At the Boltzmann equation in r²SCAN level, ordered ZnTe0.25Se0.75 (I-42m, no. 121) (temperature: 300) shows a lattice thermal conductivity (κxx + κyy + κzz)/3 at 300 K (r2SCAN, BTE) of 12.67 W/(m·K), a κ_lat along the lowest-conductivity axis (T = 300 K, r²SCAN) of 12.5 W/(m·K), a highest-to-lowest directional ratio of lattice thermal conductivity κl at 300 K obtained by solving the BTE with r2SCAN force constants of 1.02, a ⟨Γ/ω⟩ (phonon BTE, r2SCAN, 300 K) of 0.96 % and an off-diagonal fraction κOD/κL at 300 K (BTE, r2SCAN) of 1.25 %.
According to Boltzmann equation in r²SCAN+rVV10, Be1 S4 Zn3 (I-42m, no. 121) (temperature: 300) has a lattice thermal conductivity (κxx + κyy + κzz)/3 at 300 K (r2SCAN, BTE) of 19.45 W/(m·K), a smallest principal value of the lattice thermal conductivity tensor at 300 K from the Boltzmann transport equation with r²SCAN of 19.32 W/(m·K), a highest-to-lowest directional ratio of lattice thermal conductivity κl at 300 K obtained by solving the BTE with r2SCAN force constants of 1.02, a ⟨Γ/ω⟩ (phonon BTE, r2SCAN, 300 K) of 0.73 % and an off-diagonal fraction κOD/κL at 300 K (BTE, r2SCAN) of 0.63 %.
At the Boltzmann equation in r²SCAN level, Al1 Au1 Be2 O4 (P-3m1, no. 164) (temperature: 300) shows a lattice thermal conductivity (κxx + κyy + κzz)/3 at 300 K (r2SCAN, BTE) of 54.31 W/(m·K), a smallest principal value of the lattice thermal conductivity tensor at 300 K from the Boltzmann transport equation with r²SCAN of 19.25 W/(m·K), a highest-to-lowest directional ratio of lattice thermal conductivity κl at 300 K obtained by solving the BTE with r2SCAN force constants of 3.73, a ⟨Γ/ω⟩ (phonon BTE, r2SCAN, 300 K) of 0.61 % and an off-diagonal fraction κOD/κL at 300 K (BTE, r2SCAN) of 0.61 %.
According to Boltzmann equation in r²SCAN, C4 Ca1 Mg3 O12 (R-3, no. 148) (temperature: 300) has a lattice thermal conductivity (κxx + κyy + κzz)/3 at 300 K (r2SCAN, BTE) of 6.94 W/(m·K), a smallest principal value of the lattice thermal conductivity tensor at 300 K from the Boltzmann transport equation with r²SCAN of 6.15 W/(m·K), a highest-to-lowest directional ratio of lattice thermal conductivity κl at 300 K obtained by solving the BTE with r2SCAN force constants of 1.19, a mode-averaged phonon linewidth normalized by frequency at 300 K with the r2SCAN meta-GGA of 1.5 % and a wave-like tunneling fraction of the lattice thermal conductivity at 300 K calculated with r2SCAN of 8.09 %.
At the Boltzmann equation in r²SCAN level, Ca2 Mn3 O8 (C2/m, no. 12) (temperature: 300) (remark: without scattering by spins) shows a lattice thermal conductivity (κxx + κyy + κzz)/3 at 300 K (r2SCAN, BTE) of 16.04 W/(m·K), a smallest principal value of the lattice thermal conductivity tensor at 300 K from the Boltzmann transport equation with r²SCAN of 11.92 W/(m·K) and a highest-to-lowest directional ratio of lattice thermal conductivity κl at 300 K obtained by solving the BTE with r2SCAN force constants of 1.63.
According to Boltzmann equation in r²SCAN+rVV10, Ge1 Pb1 Sn2 Te4 (Cm, no. 8) (temperature: 300) has a lattice thermal conductivity (κxx + κyy + κzz)/3 at 300 K (r2SCAN, BTE) of 0.99 W/(m·K), a smallest principal value of the lattice thermal conductivity tensor at 300 K from the Boltzmann transport equation with r²SCAN of 0.79 W/(m·K), a highest-to-lowest directional ratio of lattice thermal conductivity κl at 300 K obtained by solving the BTE with r2SCAN force constants of 1.49, a ⟨Γ/ω⟩ (phonon BTE, r2SCAN, 300 K) of 3.62 % and an off-diagonal fraction κOD/κL at 300 K (BTE, r2SCAN) of 21.58 %.
At the Boltzmann equation in r²SCAN+rVV10 level, Be1 Mg1 Se2 (P-4m2, no. 115) (temperature: 300) shows a lattice thermal conductivity (κxx + κyy + κzz)/3 at 300 K (r2SCAN, BTE) of 25.27 W/(m·K), a smallest principal value of the lattice thermal conductivity tensor at 300 K from r²SCAN with van der Waals interactions of 20.6 W/(m·K), a highest-to-lowest directional ratio of lattice thermal conductivity κl at 300 K obtained by solving the BTE with r2SCAN force constants of 1.34, a ⟨Γ/ω⟩ (phonon BTE, r2SCAN, 300 K) of 0.70 % and an off-diagonal fraction κOD/κL at 300 K (BTE, r2SCAN) of 0.00 %.